First-principles data

compound; space group; system; functional; result; measured
CaY2Se2S2; Pnma; temperature: 300; r²SCAN+rVV10; lattice thermal conductivity along c at 300 K by the Boltzmann equation in r2SCAN 1.56 W/(m K); -
TlCu3S2; P-3m1; temperature: 300; DFT (r2SCAN); lattice thermal conductivity along c at 300 K by the Boltzmann equation in r2SCAN 0.44 W/(m K); -
HgCd3Se4; I-42m; temperature: 300; r²SCAN+rVV10; lattice thermal conductivity along c at 300 K by the Boltzmann equation in r2SCAN 1.10 W/(m K); -
AgInSnS4; P4_122; temperature: 300, grain: 20; DFT (r2SCAN); lattice thermal conductivity along c at 300 K by the Boltzmann equation in r2SCAN 2.24 W/(m K); -
BaCdPbP2; R-3m; temperature: 300; r²SCAN+rVV10; lattice thermal conductivity along c at 300 K by the Boltzmann equation in r2SCAN 1.29 W/(m K); -
GeAsTe3; R-3; temperature: 300; r²SCAN+rVV10; lattice thermal conductivity along c at 300 K by the Boltzmann equation in r2SCAN 0.58 W/(m K); -
Sr2AgSc2Ge2VO12; I4_1/acd; temperature: 300; DFT (r2SCAN); lattice thermal conductivity along c at 300 K by the Boltzmann equation in r2SCAN 2.00 W/(m K); -
NiPd3O8; R-3m; temperature: 300; DFT (r2SCAN); "lattice thermal conductivity along c at 300 K by the Boltzmann equation in r2SCAN 76.82 W/(m K); rise in the lattice thermal conductivity in r2SCAN at 300 K with one isotope of each element 14.1 %"; -
AgGaTe2; Pna2_1; temperature: 300; DFT (r2SCAN); lattice thermal conductivity along c at 300 K by the Boltzmann equation in r2SCAN 1.63 W/(m K); AgGaTe2 (chalcopyrite, I-42d): thermal conductivity = 1 W/(m K) (300 K)
Cd4Sb3As; P2_1; temperature: 300; r²SCAN+rVV10; lattice thermal conductivity along c at 300 K by the Boltzmann equation in r2SCAN 0.84 W/(m K); -
zinc blende GaN; F-43m; temperature: 300, grain: 20; DFT (r2SCAN); lattice thermal conductivity along c at 300 K by the Boltzmann equation in r2SCAN 224.04 W/(m K); GaN (wurtzite, P63mc): thermal conductivity = 225 W/(m K) (along c, low defect density, natural isotopes)
Te3S; P3_121; temperature: 300; r²SCAN+rVV10; lattice thermal conductivity along c at 300 K by the Boltzmann equation in r2SCAN 1.63 W/(m K); -
AgCd2GaS4; Pmn21; -; DFT (r2SCAN); lattice thermal conductivity along c at 300 K by the Boltzmann equation in r2SCAN 2.06 W/(m K); -
bixbyite Y2O3; -; temperature: 300; DFT (r2SCAN); lattice thermal conductivity along c at 300 K by the Boltzmann equation in r2SCAN 13.30 W/(m K); thermal conductivity = 14 W/(m K) (293 K)
In2Te4S; P-1; temperature: 300; r²SCAN+rVV10; lattice thermal conductivity along c at 300 K by the Boltzmann equation in r2SCAN 0.77 W/(m K); -
LuBiPo3; R3m; temperature: 300; r²SCAN+rVV10; lattice thermal conductivity along c at 300 K by the Boltzmann equation in r2SCAN 0.85 W/(m K); -